Computed values

crystal  functional  work of separation per unit area [J m-2]  shortest film–substrate distance [angstrom]
bismuth scandate (010) (Cc)/ScAlN2(010) (Pmc21) [wurtzite (10-10)]  r2SCAN+rVV10  1.98  2.09